DFT results

At the PBEsol level, KIrSe$_2$ (R$\bar{3}$m, No. 166) shows a directional harmonic mean hole mass ⟨1/m$_h$*⟩⁻¹ of 0.802 m_e, a G$_{VRH}$ of 34.27 GPa, a Hill-averaged Young's modulus of 86.75 GPa, a single-crystal elastic constant C11 of 151.0 GPa and a single-crystal elastic constant C12 of 45.13 GPa.
According to PBEsol, NaFeSb$_2$O$_6$ (R3, No. 146) (remark: not the ground state; doubtful: it relaxed to a cell whose proportions differ from the given one's by over 8%) has a directional harmonic mean hole mass ⟨1/m$_h$*⟩⁻¹ of 4.258 m_e and a max. atomic spin moment m$_s$ of 3.932 μ_B.
According to PBEsol, YGaSi$_2$O$_7$ (C2, No. 5) has a directional harmonic mean hole mass ⟨1/m$_h$*⟩⁻¹ of 1.792 m_e, a G$_{VRH}$ of 62.73 GPa, a Hill-averaged Young's modulus of 165.2 GPa, a largest normal-mode wavenumber at the simulation cell's Brillouin-zone center of 996.0 cm^-1, an energy of mixing ΔE$_{mix}$ (reference states: Y$_2$Si$_2$O$_7$ and Ga$_2$Si$_2$O$_7$, both in space group C2/m) of 9.780 meV per atom and a Hill-averaged Poisson ratio of 0.317.
At the SOGGA11 level, LiVN$_2$ (I$\bar{4}$2d, No. 122) shows a directional harmonic mean hole mass ⟨1/m$_h$*⟩⁻¹ of 1.311 m_e.
According to r2SCAN, Al$_3$BP$_3$Sb (Amm2, No. 38) has a directional harmonic mean hole mass ⟨1/m$_h$*⟩⁻¹ of 0.283 m_e.
According to mBEEF, KCaSb (P6$_3$/mmc, No. 194) has a directional harmonic mean hole mass ⟨1/m$_h$*⟩⁻¹ of 0.204 m_e.
At the r2SCAN level, BaTeH$_6$ (C2, No. 5) (remark: doubtful) shows a directional harmonic mean hole mass ⟨1/m$_h$*⟩⁻¹ of 1.180 m_e.
According to HSE06, Ba$_2$AgSbO$_6$ (I4/m, No. 87) (-1.2% [001] uniaxial strain) (remark: doubtful: two programs disagree under PBEsol) has a directional harmonic mean hole mass ⟨1/m$_h$*⟩⁻¹ of 1.821 m_e.
At the LDA level, HgInCl (F-43m) shows a directional harmonic mean hole mass ⟨1/m$_h$*⟩⁻¹ of 0.185 m_e.
According to PBEsol, YSc2InN4 (Pmmm) (remark: doubtful) has a directional harmonic mean hole mass ⟨1/m$_h$*⟩⁻¹ of 0.568 m_e.
At the vdW-DF3-opt1 level, Li$_7$O$_2$Cl$_3$ (I4/mmm, No. 139) (remark: doubtful) shows a directional harmonic mean hole mass ⟨1/m$_h$*⟩⁻¹ of 1.593 m_e.
At the r2SCAN level, Pb$_3$CdSTe$_3$ (R3m, No. 160) shows a directional harmonic mean hole mass ⟨1/m$_h$*⟩⁻¹ of 0.310 m_e.